* rhombohedral Mg2HfTiO6 (space group R3, No. 146), +0.75% uniaxial strain along [0001]: DFT (r2SCAN) lowest zone-center optical phonon frequency (negative if imaginary) 191.2 cm^-1, average high-frequency dielectric constant 4.327, polarization-averaged long-wavelength refractive index 2.080, extraordinary minus ordinary refractive index -0.045
* A15 Zr3Sn(211) slab: DFT (r2SCAN) surface energy 1.53 J m⁻²